Simulation summary

r²SCAN+rVV10 predicts that Rb2Ag2HfSe4 in C222 has a volume of the conventional unit cell (Z = 2) of 527.9 Å³.

DFT-PBEsol predicts that monoclinic Y4STe5 in C2/m has a volume of the conventional unit cell of 621.7 Å³ and a number of atoms in the cell of 20.

DFT-PBE gives AgFe2O2(AsO4) in Fdd2 a volume of the conventional unit cell of 1314 Å³ and a number of formula units Z of 8.

PET-OMat-S (machine-learned potential) gives GeSi2N4 in Pm a volume of the conventional unit cell of 158.0 Å³ and a number of atoms in the cell of 14.

GFN1-xTB (tight binding) gives rhombohedral Si2GeSn in R3m a volume of the conventional unit cell (hexagonal axes) of 295.0 Å³ and a number of formula units Z of 3.

HSE06+D3 predicts that rhombohedral LaBiOSe2 in R-3m has a volume of the conventional unit cell (hexagonal axes, 30 atoms) of 709.2 Å³.

DFT-PBEsol predicts that orthorhombic Ti2NbMoAl4 in Pmmm has a volume of the conventional unit cell (8 atoms) of 125.1 Å³.

hybrid DFT (HSE06) gives Ta2MoCu6Al3 in Cmmm a volume of the conventional unit cell of 328.5 Å³, a number of formula units Z of 2 and a volume per atom of 13.69 Å³.

r²SCAN+rVV10 predicts that tetragonal RbLiCl2 in I-42d has a volume of the conventional unit cell of 415.2 Å³, a number of formula units Z of 4 and a volume per atom of 25.95 Å³.

DFT (r2SCAN) predicts that hexagonal Hf4AuSnN2 in P-6m2 has a volume of the conventional unit cell (Z = 1) of 129.7 Å³.

DFT (r2SCAN) gives Ni6GeSi in P4/mmm a volume of the conventional unit cell (8 atoms) of 85.60 Å³ and a volume per atom of 10.70 Å³.

DFT (r2SCAN) gives rhombohedral NaFeS2 in R-3m a volume of the conventional unit cell (hexagonal axes) of 219.7 Å³ and a number of atoms in the cell of 12.

r²SCAN+rVV10 gives cubic HfNbRe2 in Fm-3m a volume of the conventional unit cell (16 atoms) of 265.8 Å³.

DFT-PBEsol gives orthorhombic ZrNbSi2 in Pmmm a volume of the conventional unit cell (Z = 1) of 65.78 Å³.

DFT (r2SCAN) predicts that monoclinic LaYZr2S6 in P21/m has a volume of the conventional unit cell of 438.2 Å³ and a number of formula units Z of 2.

hybrid DFT (HSE06) predicts that tetragonal CrCuAl in P4/nmm has a volume of the conventional unit cell of 74.16 Å³ and a number of formula units Z of 2.

r²SCAN+rVV10 gives monoclinic HfTiS4 in P2/m a volume of the conventional unit cell of 124.5 Å³ and a number of atoms in the cell of 6.

SevenNet-0 (machine-learned potential) gives tetragonal Y4AlN5 in I4/mmm a volume of the conventional unit cell of 275.6 Å³, a number of formula units Z of 2 and a volume per atom of 13.78 Å³.

DFT (r2SCAN) predicts that hexagonal Sc2CBr in P63/mmc has a volume of the conventional unit cell of 135.8 Å³ and a number of atoms in the cell of 8.

PET-MAD-S 1.6 (machine-learned potential) gives trigonal GeSi5 in P3m1 a volume of the conventional unit cell of 123.3 Å³ and a number of atoms in the cell of 6.

DFT (LDA) predicts that tetragonal PdNiGe in P4/nmm has a volume of the conventional unit cell of 77.74 Å³ and a number of atoms in the cell of 6.

PET-OMAD-S (machine-learned potential) gives tetragonal Ti2TaBi in P4/mmm a volume of the conventional unit cell of 74.25 Å³ and a number of formula units Z of 1.

PBE+D3(BJ) gives rhombohedral MgCuPI in R3m a volume of the conventional unit cell (hexagonal axes) of 265.7 Å³, a number of formula units Z of 3 and a volume per atom of 22.14 Å³.

DFT (LDA) gives tetragonal Cu2SSe in P4mm a volume of the conventional unit cell of 66.39 Å³ and a number of formula units Z of 1.

PET-OMat-S (machine-learned potential) predicts that tetragonal FeCu3 in P4/mmm (remark: doubtful) has a volume of the conventional unit cell of 47.92 Å³, a number of formula units Z of 1 and a volume per atom of 11.98 Å³.

r²SCAN+rVV10 gives orthorhombic Sn2TeS in Pmc21 a volume of the conventional unit cell of 231.0 Å³, a number of formula units Z of 2 and a volume per atom of 28.88 Å³.

DFT-PBEsol gives orthorhombic HfZrCuAgSn4 in Pmm2 a volume of the conventional unit cell of 161.0 Å³ and a number of atoms in the cell of 8.

DFT (r2SCAN) predicts that YMoN3 in Ama2 has a volume of the conventional unit cell of 292.7 Å³, a number of formula units Z of 4 and a volume per atom of 14.63 Å³.

MACE-MPA-0 (machine-learned potential) predicts that CsTaO3 in R-3 has a volume of the conventional unit cell (hexagonal axes, Z = 6) of 580.6 Å³.

OFR2 gives tetragonal indium monobismuthide in P4/nmm a volume of the conventional unit cell (4 atoms) of 119.6 Å³.

DFT (LDA) predicts that trigonal GeV2C2Sn in P3m1 has a volume of the conventional unit cell (6 atoms) of 87.74 Å³.

HSE03 gives trigonal SnPb5Te6 in P-31m a volume of the conventional unit cell (Z = 1) of 418.5 Å³.